formula	symmetry	method	result
Ni3VTe2S2	Cmm2	r2SCAN	energy above the hull (EAH) 86 meV per atom; energy of cohesion 4.12 eV atom⁻¹; Fermi-level density of states 0.68 per eV per atom; γ_band 12.88 mJ/(mol K²); density 5.58 g/cm3; formation energy E_f calculated with spin–orbit coupling (SOC) -0.478 eV atom⁻¹
Hf5In	P-62m	r2SCAN	energy above the hull (EAH) 35 meV per atom; energy of cohesion 5.79 eV atom⁻¹; Fermi-level density of states 0.59 per eV per atom; γ_band 8.28 mJ/(mol K²); density 12.64 g/cm3; formation energy E_f calculated with spin–orbit coupling (SOC) -0.089 eV atom⁻¹
Au6ZnGe2	C2/m	r2SCAN	energy above the hull (EAH) 101 meV per atom; energy of cohesion 3.27 eV atom⁻¹; Fermi-level density of states 0.33 per eV per atom; γ_band 7.02 mJ/(mol K²); density 14.16 g/cm3; formation energy E_f calculated with spin–orbit coupling (SOC) 0.032 eV atom⁻¹
MoPd	Pmma	r2SCAN	energy above the hull (EAH) 73 meV per atom; energy of cohesion 4.85 eV atom⁻¹; Fermi-level density of states 0.75 per eV per atom; γ_band 3.56 mJ/(mol K²); density 11.22 g/cm3
TbMg3	Fm-3m	r2SCAN	energy above the hull (EAH) 0.0 meV per atom; Fermi-level density of states 0.45 per eV per atom; γ_band 4.24 mJ/(mol K²); density 3.95 g/cm3
Co2MnIn	P4/mmm	r2SCAN	energy above the hull (EAH) 146 meV per atom; energy of cohesion 3.74 eV atom⁻¹; Fermi-level density of states 0.57 per eV per atom; γ_band 5.40 mJ/(mol K²); density 8.85 g/cm3
ScAu4In	C2/m	r2SCAN	energy above the hull (EAH) 19 meV per atom; energy of cohesion 3.89 eV atom⁻¹; Fermi-level density of states 0.32 per eV per atom; γ_band 4.56 mJ/(mol K²); density 14.02 g/cm3; formation energy E_f calculated with spin–orbit coupling (SOC) -0.545 eV atom⁻¹
Ag3InGa9	C2/m	r2SCAN	energy above the hull (EAH) 166 meV per atom; energy of cohesion 2.66 eV atom⁻¹; Fermi-level density of states 0.36 per eV per atom; γ_band 10.9 mJ/(mol K²); density 7.07 g/cm3
TiSeS	P2/m	r2SCAN+rVV10	energy above the hull (EAH) 6 meV per atom; energy of cohesion 4.97 eV atom⁻¹; Fermi-level density of states 0.10 per eV per atom; γ_band 0.69 mJ/(mol K²); density 4.25 g/cm3
Sc4IrBi2	I4/mcm	r2SCAN	energy above the hull (EAH) 0.0 meV per atom; energy of cohesion 4.84 eV atom⁻¹; Fermi-level density of states 0.33 per eV per atom; γ_band 5.39 mJ/(mol K²); density 7.65 g/cm3; formation energy E_f calculated with spin–orbit coupling (SOC) -0.845 eV atom⁻¹
BaPd3Si2	C2/m	r2SCAN	energy above the hull (EAH) 60 meV per atom; energy of cohesion 4.64 eV atom⁻¹; Fermi-level density of states 0.43 per eV per atom; γ_band 6.06 mJ/(mol K²); density 7.44 g/cm3
ZrFeZn2	Cmcm	r2SCAN	energy above the hull (EAH) 180 meV per atom; energy of cohesion 3.43 eV atom⁻¹; Fermi-level density of states 0.67 per eV per atom; γ_band 6.32 mJ/(mol K²); density 7.33 g/cm3